First-principles data

Calculations on PtCuSe$_4$ [P2/m] with DFT (r2SCAN) yield a 3d-projected local density of states at the Fermi level per eV per copper atom of 0.36, a 5d-projected local density of states at the Fermi level per eV per platinum atom of 0.29 and a 4p-projected local density of states at the Fermi level per eV per selenium atom of 0.42.
With r2SCAN+rVV10, we obtain for PdGeO$_4$ [C2/m] (temperature: 300 K) a median group velocity of heat-carrying phonons along the direction of lowest thermal conductivity of 1.6 km s⁻¹ and a median lifetime of heat-carrying phonons along the direction of lowest thermal conductivity of 55 ps.
With DFT (r2SCAN), we obtain for Sr3Zn4 [Immm] a hyperbolic spectral bandwidth Δ(ħω) of 0.00 eV and an average interband ε₂ between 800 and 2500 nm of 31.
Calculations on P-6m2 WC(11-20) on R-3 CaPtF6(01-12) with r2SCAN+rVV10 yield a shortest interfacial contact distance of 2.04 Å and an interface dipole barrier of -1.04 eV.
Calculations on an O atom occupying a P lattice site in Ga$_4$CdP$_4$S [R3m] (Wyckoff position 3a at (0, 0, 0.05), chemical potentials most favourable to the defect) with r2SCAN with HSE06 band edges yield an energy of defect formation with the Fermi level at the gap centre of 2.14 eV.
Calculations on ZrTaN3 [Pnma] with DFT (r2SCAN) yield a G of 127 GPa, a tensile modulus of 328 GPa, a Poisson ratio (ν) of 0.29, a volumetric mass density of 9.72 g/cm^3, a bulk modulus of elasticity of 260 GPa and a universal elastic anisotropy (A$_U$) of 0.38.
Calculations on orthorhombic Sb$_2$S$_3$(1 0 0) surface (S termination above Sb) with r2SCAN+rVV10 yield an isotropic part of the surface stress tensor (positive for tension) of 0.1 N/m.
With r2SCAN+rVV10, we obtain for SrAg8Ga4 [I4/mmm] a compression modulus of 90 GPa.